Computed values

Q: What does r2SCAN+rVV10 give for PtSO4 (space group Ibam)?
A: The E<sub>hull</sub> is 13 meV atom⁻¹, the cohesive energy E<sub>c</sub> is 4.43 eV per atom, the ρ<sub>calc</sub> is 6.53 g/cm³ and the formation energy E<sub>f</sub> calculated with spin–orbit coupling (SOC) is -0.990 eV per atom.

Task: estimate the r2SCAN+rVV10 result for monoclinic AlInS<sub>2</sub> (space group C2/m) (T = 300 K).
Answer: median group velocity of heat-carrying phonons along the direction of highest thermal conductivity 2.7 km s⁻¹ and median phonon lifetime (heat-carrying modes, κ<sub>max</sub> direction) 1.6 ps

Task: estimate the DFT (r2SCAN) result for tetragonal Al<sub>3</sub>LaPt (space group I4mm).
Answer: volume 20 Å^3/atom

Task: estimate the Eliashberg theory (on r2SCAN's linear response, with PBEsol's spin-orbit correction) result for tungsten aluminium boride MAB phase.
Answer: linear specific heat coefficient γ<sub>el</sub> (r2SCAN, incl. any SOC correction) 1.58 mJ/(mol K²), T<sub>c</sub> (anisotropic Eliashberg, r2SCAN, any SOC correction included) 0.0 K, EPC constant λ (r2SCAN, SOC-corrected where applicable) 0.24, isotropic Eliashberg T<sub>c</sub> (r2SCAN, SOC-corrected where applicable) 0.0 K, λ × mean-squared phonon energy 336.1 meV² and logarithmic average phonon frequency ω<sub>log</sub> in r2SCAN, including any spin-orbit correction 24.3 meV

Task: estimate the hybrid DFT (HSE06) result for the (111) surface of Sr2CrTaO6 (space group Fm-3m) (ending in half a plane of Cr over SrO3, from the bulk band edges).
Answer: surface ionization potential (IP) 4.7 eV

Q: What does r2SCAN+rVV10 give for rhombohedral Ac<sub>2</sub>Rh (space group R-3m)?
A: The volume is 36 Å^3/atom.

Task: estimate the r2SCAN with the gap of HSE06, with independent particles result for Mg5Ag2Sb4 (space group P-42m).
Answer: k<sub>film</sub>(365 nm) 2.42 and refractive index n of the film at 365 nm 4.52

Q: What does DFT (r2SCAN) give for tetragonal AgCr<sub>2</sub>O<sub>8</sub>Y (space group I-4m2)?
A: The DOS effective mass m<sub>d</sub>* of the conduction band is 1.6 m0, the N<sub>C</sub> (300 K) is 5e+19 per cm³, the energy separation to the next conduction band is 0.15 eV, the valence-band hole effective mass is 3.9 m0, the effective hole mass for density of states calculations is 3.2 m0 and the N<sub>v</sub> at 300 K is 1.4e+20 per cm³.

Task: estimate the r2SCAN+SOC result for electrons in monoclinic potassium gold(III) chloride (space group P2<sub>1</sub>/c).
Answer: Seebeck coefficient at 600 K and a carrier concentration of 1e+18 cm⁻³ -656 μV/K, Seebeck coefficient at 600 K and a carrier concentration of 1e+19 cm⁻³ -458 μV/K, Seebeck coefficient at 600 K and a carrier concentration of 1e+20 cm⁻³ -265 μV/K and Seebeck coefficient at 600 K and a carrier concentration of 1e+21 cm⁻³ -86 μV/K

Q: What does hybrid DFT (HSE06) give for tetragonal Ni<sub>6</sub>SbTe<sub>2</sub> (100) (space group I4mm) (7.5 Å slab)?
A: The workfunction is 4.7 eV.

Task: estimate the DFT (PBEsol) result for rhombohedral InO<sub>12</sub>Sc<sub>6</sub>Y (space group R-3) (lattice fixed to that of Sc<sub>6</sub>YGaO<sub>12</sub>).
Answer: lowest zone-centre optic mode frequency (negative when imaginary) 102.8 cm⁻¹

Q: What does r2SCAN+U, scaled to measurement give for orthorhombic Cu<sub>4</sub>LuMg<sub>12</sub>S<sub>20</sub>Y<sub>3</sub> (space group Pmm2) (ion: Mn2+)?
A: The Mn²⁺ emission energy (r2SCAN+U) is 1.72 eV.

Task: estimate the r2SCAN+U result for monoclinic Li<sub>2</sub>Ni<sub>5</sub>O<sub>10</sub> (space group C2/m).
Answer: theoretical minimum direct band gap 0.94 eV

Q: What does HSE06+SOC give for BaAlSiH (space group P3m1)?
A: The Seebeck coefficient along a at zero doping and T = 600 K is -407 μV/K, the Seebeck coefficient along a at zero doping and T = 900 K is -299 μV/K, the thermopower S (undoped, c direction, 600 K) is -236 μV/K and the thermopower S (undoped, c direction, 900 K) is -226 μV/K.

Task: estimate the DFT (r2SCAN) result for tetragonal GeO<sub>6</sub>PdRh (space group P4<sub>2</sub>nm).
Answer: m<sub>e</sub>* 6.00 m0

Q: What does DFT (r2SCAN) give for tetragonal ClFYb (space group P4/nmm) (external pressure of 6 GPa)?
A: The strong-absorption edge at α = 10 × 10⁴ cm⁻¹ is 8.175 eV, the R(589 nm) is 8.574 %, the real part of the complex refractive index at 589 nm is 1.828, the extinction coefficient k at 589 nm is 0.000, the real part of the complex refractive index at 193 nm is 2.091 and the extinction coefficient k at 193 nm is 0.001.